MgSnP2O7 (P21/c)
functional: r²SCAN
∂Eg/∂p: 30.0 meV/GPa
calculated bandgap volume deformation potential αV: -1.48 eV
bulk modulus: 49.3 GPa

Au2InGeTe4 (I-4)
functional: r2SCAN+rVV10
Vzz at the In nucleus: 0.10 ×10²¹ V/m²
EFG asymmetry parameter η at the In site: 0.00
In quadrupolar coupling constant CQ (absolute value): 1.95 MHz
highest-frequency In NQR line: 0.326 MHz
Vzz at the Ge nucleus: -0.41 ×10²¹ V/m²
EFG asymmetry parameter η at the Ge site: 0.00

Fe3Co3Si2 (R3m)
functional: r²SCAN
avg. on-site spring constant k of Fe: 219 N/m
avg. on-site spring constant k of Co: 199 N/m
avg. on-site spring constant k of Si: 170 N/m

nickel metasilicate (R-3)
functional: r²SCAN
lowest zone-center optical phonon frequency (negative if imaginary): 205.3 cm^-1